We ran PBE+U on VAg₅F₈ (C2) (remark: another spin order may be lower) and found that its net moment per formula unit is 2.00 μB.
We ran r²SCAN on Bi4Ir6O19 (I23) and found that its total magnetic moment is 1.67 μB/formula unit.
When Pt₂BaKP₂ (P-3m1) is calculated with r²SCAN, the total magnetic moment per formula unit is 0.00 μB.
When Pd₂AgBr₅ (C2/c) is calculated with r²SCAN+rVV10, the net magnetic moment is 0.00 μB/formula unit.
We ran r²SCAN on Al₂BeGeO₆ (Pna2₁) and found that its magnetic moment is 0.00 μB/formula unit.
We ran HSEsol on NiCl₂ (C2/m) (remark: not the ground state) and found that its magnetic moment is 0.00 μB per formula unit.
We ran r²SCAN on B2 AlIr and found that its net magnetic moment is 0.00 μB/formula unit.
When Fe₉Cu₁₆Si₇Se₃₂ (C2) is calculated with r²SCAN (remark: the magnetic order is undecided), the total spin moment is 0.00 μB per formula unit.
We ran r²SCAN on Al₂MgO₄ (C222₁) and found that its magnetic moment per formula unit is 0.00 μB.
When monoclinic ScOF (P21/c) is calculated with r²SCAN+rVV10, the total spin moment is 0.00 μB per formula unit.
When TiCuSrH₆ (F-43m) is calculated with AM05 (remark: another spin order may be lower), the net moment is 1.05 μB/formula unit.
When Cu₂Ni₄CrSb (I4/mmm) is calculated with PBE, the magnetic moment per formula unit is 3.79 μB.
When MnIBr₂ (Cm) is calculated with r²SCAN+U+rVV10, the net moment per formula unit is 4.0 μB.
When U3Pd3Ga8 (C2/m) is calculated with r²SCAN, the total spin moment is 0.00 μB per formula unit.
We ran r²SCAN on Ru₄Na₃O₁₂ (R-3) and found that its magnetic moment per formula unit is 0.07 μB.
We ran PBE on Sn₂Ni₃S₂ (R-3m) and found that its magnetic moment per formula unit is 0.00 μB.